Compound	Space group	Method	Current-weighted electron mean free path at 300 K [nm]	Current spin polarization (majority spin positive) [%]
CoPt	Pmma	DFT-PBEsol	28	71